* VO [I4/mmm]: GGA-PBE total magnetic moment 0.00 μB per formula unit
* cerium zirconium oxide CeZr₂O₆ [Pca2₁, no. 29]: r²SCAN total magnetic moment 0.00 μB per formula unit
* zirconium vanadium antimonide Zr₅VSb₂ [I4/mcm, no. 140]: r²SCAN total magnetic moment 0.00 μB per formula unit
* Sr2Ac2O5 [Cmce]: HSE total magnetic moment 0.00 μB per formula unit
* scandium zirconium oxide Sc₇ZrO₄ [R3m, no. 160]: GGA-PBEsol total magnetic moment 0.00 μB per formula unit
* gadolinium niobium boride Gd₃Nb₂B₁₀ [P6/mmm, no. 191]: GGA-PBE total magnetic moment 0.00 μB per formula unit
* weberite-type Na₂NiGaF₇: r²SCAN total magnetic moment 0.00 μB per formula unit
* YFe2O4 [R-3m]: r2SCAN+rVV10 total magnetic moment 0.00 μB per formula unit